According to r²SCAN, the 99Ru Mössbauer spectrum of LaScRuSi2 (I-4m2) has a Ru Mössbauer shift δ (w.r.t. Ru metal) of -0.36 mm/s, a quadrupolar coupling constant at the Ru nucleus of -0.15 mm/s, a Vzz(Ru) of -1.92 ×10²¹ V/m² and a η of the EFG at Ru of 0.00.
At the r²SCAN level, AgNb(PO4)2 (C2/m) shows a dimensionless Fröhlich coupling strength for electrons of 4.22, an Eb (electron polaron) of 301 meV and a mean polar LO phonon energy of 71 meV.
According to r2SCAN+SOC, electrons in CaMg2N2 (P-3m1) has a peak relaxation-time-normalized power factor at 300 K with S at least 100 μV K⁻¹ in absolute value of 12 ×10¹⁰ W/(m K² s).
According to AM05, Hg2PdTa (P4/mmm, No. 123) (using the ZrPdHg2 cell parameters) (remark: doubtful) has a mean carrier speed at the Fermi energy of 3.263 10⁵ m/s.
At the r2SCAN+U level, Br6In2NpTl (R3, No. 146) shows a depth of the other spin channel's band edge below the valence band maximum of 0.37 eV and a width of the fully spin-polarized energy window above the CBM of 0.43 eV.
At the r²SCAN level, Ge2O12STa2 (Cc, No. 9) shows a mass per unit volume of 4.60 g/cc.
According to r2SCAN with HSE06 band edges, a P_S center in La3NOS2 (C2/m, No. 12) (crystallographic site 4i, (x, y, z) = (0.37, 0, 0.52)) (remark: further charges may be stable) has a (2+/3+) charge transition level above the VBM of 0.16 eV, a (2+/3+) charge transition level below the CBM of 2.77 eV, a (+/2+) charge transition level above the VBM of 0.59 eV, a (+/2+) charge transition level below the CBM of 2.34 eV, a (−/+) charge transition level above the VBM of 1.24 eV and a (−/+) charge transition level below the CBM of 1.69 eV.
At the r²SCAN level, Li2BaMg(PO4)2 (P-3) shows a hydrostatic pressure coefficient of the energy gap of 89.0 meV/GPa, a calculated slope of Eg versus the natural logarithm of volume of -8.33 eV, a calculated direct band gap deformation potential ∂Eg,dir/∂ln V of -8.11 eV and an inverse volume compressibility of 93.6 GPa.
At the r2SCAN+rVV10 level, BiPtSr (I41md, No. 109) shows an Im ε_inter at ħω = 3 eV of 10 and an Im ε_inter at ħω = 5 eV of 5.5.
At the r²SCAN level, MoRh5Zn4 (P4/mmm) shows an Im ε_inter at ħω = 3 eV of 15 and an Im ε_inter at ħω = 5 eV of 6.2.
According to rVV10, O2S (P212121, No. 19) ([001], [010] shear strain component = +1.5%) has a lowest q = 0 optical phonon frequency ν_opt (minus sign if imaginary) of 58.62 cm^-1.
At the r²SCAN level, K4O5Rb2Zn2 (C2/m, No. 12) shows an average volume per atom of 20.3 Å³/atom.
According to r²SCAN, Ti2Ga2Al (Cmc21) has a real part of the dielectric function at 633 nm of 1.5 and an imaginary dielectric function ε2(633 nm) of 19.
According to r2SCAN+rVV10, C8H9N3O2S2 (P-1) has a C11 of 22.7 GPa, a C12 of 8.2 GPa, a C13 of 8.3 GPa, a C22 of 27.8 GPa, a C23 of 11.8 GPa and a C33 of 31.7 GPa.
At the r²SCAN level, the (0001) facet of NiAs-type MnSb (top layer a half-occupied layer of Sb, then Mn) shows an azimuthally averaged tensile surface stress of 0.7 N/m.
According to r²SCAN, a random solid solution of La2Sn1.5Zr0.5O7 (Fd-3m, No. 227) has a mean nearest-neighbour Sn–O distance of 2.08 angstrom and a mean nearest-neighbour Zr–O distance of 2.11 angstrom.